Calculated properties

Ti2WC2 (Cm, #8); TM; conventional cell volume 115.3 Å³; number of formula units Z 2; volume per atom 11.53 Å³
Cs4Pb4I3Cl9 (Pm, #6); PBEsol; conventional cell volume 716.0 Å³; number of formula units Z 1; volume per atom 35.80 Å³
YPt3Al2 (Imma); r2SCAN; conventional cell volume (Z = 4) 417.4 Å³
RuPdPtNi (Pmmm); SevenNet-0 (machine-learned potential); conventional cell volume 56.04 Å³; number of atoms in the cell 4; volume per atom 14.01 Å³
PbGa2H2 (P-3m1, #164); PBE; conventional cell volume (5 atoms) 80.55 Å³; volume per atom 16.11 Å³
HfPdBi (P-62m, #189); PBEsol; conventional cell volume 183.2 Å³; number of atoms in the cell 9
Ta2MnB2 (P4/mbm); r2SCAN; conventional cell volume 112.0 Å³; number of atoms in the cell 10; volume per atom 11.20 Å³
Ti3VB4 (Cm); MACE-MPA-0 (machine-learned potential); conventional cell volume (16 atoms) 162.4 Å³
InGaSb2Se2Te4 (Pm, #6); rVV10; conventional cell volume 303.2 Å³; number of formula units Z 1
SrScAg2 (P4/mmm); r2SCAN; conventional cell volume 96.76 Å³; number of formula units Z 1
Mg2Pb (Fm-3m, #225); AM05; conventional cell volume (12 atoms) 325.8 Å³
anticotunnite Mg2Si; MACE-MPA-0 (machine-learned potential); conventional cell volume (Z = 4) 234.9 Å³
MgZn2O3 (P-3m1, #164); MACE-MPA-0 (machine-learned potential); conventional cell volume 120.3 Å³; number of formula units Z 2
La3PS2 (C2/m, #12); r2SCAN; conventional cell volume (12 atoms) 316.0 Å³
Cs2K3H5 (C2/m, #12); r²SCAN+rVV10; conventional cell volume 519.2 Å³; number of formula units Z 2
NaCuCdSe2 (P3m1, #156); r2SCAN; conventional cell volume (Z = 1) 113.8 Å³
MnVB6 (Cm, #8); r2SCAN; conventional cell volume (Z = 2) 120.4 Å³
CaAlBr6 (Fm-3m, #225); LDA; conventional cell volume 1135 Å³; number of formula units Z 4; volume per atom 35.47 Å³
AuPd2Zn (I4/mmm, #139); TM; conventional cell volume 119.9 Å³; number of atoms in the cell 8
CdCl2 (R-3m, #166); r²SCAN0; conventional cell volume (hexagonal axes) 236.1 Å³; number of atoms in the cell 9
NbMnAl2 (P4/mmm, #123); r2SCAN; conventional cell volume 61.24 Å³; number of formula units Z 1
Pb2O3 (R-3); r2SCAN; conventional cell volume (hexagonal axes, Z = 6) 534.9 Å³
NiPS3 (C2/m, #12); revTPSS (remark: it relaxed far from the starting structure); conventional cell volume 460.6 Å³; number of atoms in the cell 20
Ca3Ag3PBi2 (P-6); PET-OMat-S (machine-learned potential); conventional cell volume (9 atoms) 222.6 Å³
SnSi (Cm, #8); HSE06; conventional cell volume 322.4 Å³; number of formula units Z 6
PtPd5P (P4/mmm, #123); r2SCAN; conventional cell volume (Z = 1) 105.5 Å³
Hf3Co6B3Si2Ge (Fmm2, #42); PET-OMat-S (machine-learned potential); conventional cell volume (Z = 4) 712.5 Å³; volume per atom 11.87 Å³
hexagonal Ga2S3 (P61); r2SCAN; conventional cell volume 660.3 Å³; number of formula units Z 6
InAuSb (F-43m, #216); OFR2; conventional cell volume 296.8 Å³; number of formula units Z 4
AgAl (P63/mmc, #194); PW91; conventional cell volume 68.88 Å³; number of formula units Z 2
Ag6Mo10O33 (P-1, #2); r2SCAN; conventional cell volume (Z = 1) 652.2 Å³
HoMoO4Br (P-1, #2); r2SCAN; conventional cell volume 490.3 Å³; number of formula units Z 4